Task: estimate the DFT (r2SCAN) result for Fe3 Mn2 Ni3 Pt2 in P4mm (remark: not the ground state).
Answer: volume of the unit cell (Z = 1) 128.5 Å³

Q: What does HSE06+D3 give for half-Heusler ThRhSb?
A: The cell volume is 284.5 Å³ and the number of atoms in the cell is 12.

Task: estimate the DFT (r2SCAN) result for Cu1 Sr1 in R-3m.
Answer: unit cell volume (hexagonal axes) 373.7 Å³, number of formula units Z 6 and volume per atom 31.14 Å³

Q: What does HSE06+D3(BJ) give for C9H6FeO8 in P-1?
A: The volume of the unit cell (Z = 2) is 569.5 Å³ and the volume per atom is 11.87 Å³.